{"compound": "CdAlCl4", "space_group": "P-1", "system": "sheet, 2 layers", "method": "PET-MAD-S 1.6+D3(BJ) (machine-learned potential)", "cleaving energy [J/m2]": 0.18}
{"compound": "antimony selenide (Sb2Se3)", "space_group": "#14", "system": "2D sheet, 2 layers thick", "method": "PET-OMAD-S+D3(BJ) (machine-learned potential)", "remark": "doubtful", "cleaving energy [J/m2]": 0.85}